DFT results

Q: What does DFT-HSE06 give for the (10-10) facet of hexagonal HfMoSi in P-62m (film thickness 6.1 Å)?
A: The calculated VBM–CBM gap is 0.00 eV.

Task: estimate the DFT-HSE06 result for tetragonal La₂Rh₃CuSn₄ in P-4m2.
Answer: calculated VBM–CBM gap 0.00 eV

Q: What does DFT-HSE06 give for monoclinic Ta₂SnO₆ in C2/m?
A: The calculated VBM–CBM gap is 3.15 eV.

Q: What does DFT-HSE06 give for orthorhombic KAuO₂ (potassium aurate(III)) in Cmcm?
A: The calculated VBM–CBM gap is 3.31 eV.

Task: estimate the DFT-HSE06 result for LaPO in Cmcm.
Answer: calculated VBM–CBM gap 0.00 eV

Task: estimate the HSE12s result for Ag4Al3 in C2/m.
Answer: calculated VBM–CBM gap 0.00 eV

Q: What does DFT (LDA) give for hexagonal ordered Hf₂In₀.₅Ga₀.₅N in P-6m2?
A: The calculated VBM–CBM gap is 0.00 eV.

Q: What does DFT-r2SCAN give for hexagonal HfIrAl in P-62m?
A: The calculated VBM–CBM gap is 0.00 eV.

Task: estimate the DFT-HSE06 result for Zn2GeSiN4 in P21.
Answer: calculated VBM–CBM gap 4.16 eV

Q: What does M06-SX give for tetragonal ZrZn₂Sb in I-4m2?
A: The calculated VBM–CBM gap is 0.00 eV.

Task: estimate the DFT-HSE06 result for trigonal RaMn₂F₆ in P-31m.
Answer: calculated VBM–CBM gap 4.33 eV

Task: estimate the DFT-r2SCAN result for monoclinic BaAu₁₁Zn in C2/m.
Answer: calculated VBM–CBM gap 0.00 eV

When unstrained LaC2 (phase not stated) is measured, the band gap is 0 eV (a metal, no gap).
Q: What does DFT-HSE06 give for monoclinic LaC₂ (lanthanum carbide) in C2/m (in the unit cell of YC₂)?
A: The calculated VBM–CBM gap is 0.00 eV.

Q: What does DFT-HSE06 give for tetragonal LiZn₂GaSe₄ in I-42m?
A: The calculated VBM–CBM gap is 2.75 eV.

Task: estimate the DFT-HSE06 result for VBN2 in R3m.
Answer: calculated VBM–CBM gap 1.50 eV

Task: estimate the DFT-r2SCAN result for LaY2ScP4 in P2/m.
Answer: calculated VBM–CBM gap 0.00 eV

Q: What does DFT-HSE06 give for tetragonal TlInCl₂ in P4/mmm?
A: The calculated VBM–CBM gap is 2.11 eV.

Q: What does DFT-HSE06 give for triclinic Cs₂Mg₂CoSb₃O₁₂ in P-1?
A: The calculated VBM–CBM gap is 3.98 eV.

Q: What does DFT-HSE06 give for orthorhombic VRe₂O₉ in Cmc2₁?
A: The calculated VBM–CBM gap is 3.22 eV.

Q: What does DFT-HSE06 give for monoclinic Sr₂ZnBiN in P2₁/m?
A: The calculated VBM–CBM gap is 0.73 eV.

Q: What does DFT-HSE06 give for monoclinic Cs₂CeY₂S₆ in C2/m?
A: The calculated VBM–CBM gap is 2.59 eV.

Q: What does DFT-HSE06 give for In3AlPSb3 in P3m1?
A: The calculated VBM–CBM gap is 0.00 eV.

Task: estimate the DFT-HSE06 result for the (001) facet of tetragonal Ta₂MoO₆ in P4₂/mnm (film thickness 8.5 Å).
Answer: calculated VBM–CBM gap 0.00 eV

Task: estimate the GW (G0W0@r²SCAN) result for trigonal ordered In₀.₈₇₅Ga₀.₁₂₅Se₀.₅S₀.₅ in P3m1 (ε_biax = +1.5% in the (0001) plane).
Answer: calculated VBM–CBM gap 1.28 eV

Task: estimate the DFT-HSE06 result for orthorhombic Ba₄Sc₆O₁₃ in Iba2.
Answer: calculated VBM–CBM gap 4.86 eV

Task: estimate the r²SCAN+SOC result for Y2ZrZn in P4mm (on the lattice of Sc2ZrZn).
Answer: calculated VBM–CBM gap 0.00 eV

Task: estimate the DFT-HSE06 result for MnGa3Nb11WO36 in P1.
Answer: calculated VBM–CBM gap 2.84 eV

Q: What does sX-LDA give for a two-dimensional structure of orthorhombic SbAsTe₃ in Pnma (layer count 3)?
A: The calculated VBM–CBM gap is 0.74 eV.

Task: estimate the DFT-HSE06 result for TiSiTe3 in R-3.
Answer: calculated VBM–CBM gap 1.10 eV

Q: What does MVS give for Rb3RhH6 in Fm-3m?
A: The calculated VBM–CBM gap is 3.35 eV.

Task: estimate the r²SCAN+rVV10 result for C15H15BrO3 in P21.
Answer: calculated VBM–CBM gap 3.24 eV

Q: What does DFT-r2SCAN give for orthorhombic TiPdGe in Pnma (at 5 gigapascals)?
A: The calculated VBM–CBM gap is 0.00 eV.